DFT results

Compound & Symmetry & Case & Method & Result \\
\hline
gallium nitride & - & ($\mathrm{P_{N}}$ + $\mathrm{Fe_{Ga}}$) complex & hybrid DFT (HSE06) & (+1/0) donor level above the valence band 0.93 eV; (+1/0) donor level below the conduction band 2.27 eV; (0/−1) acceptor level above the valence band 2.61 eV; (0/−1) acceptor level below the conduction band 0.59 eV \\
tetraindium triselenide & Pnnm & $\mathrm{Cl_{Se}}$, 4g site at (0.34, 0.42, 0) & hybrid DFT (HSE06) & (+1/0) donor level above the valence band 0.60 eV; (+1/0) donor level below the conduction band 0.00 eV \\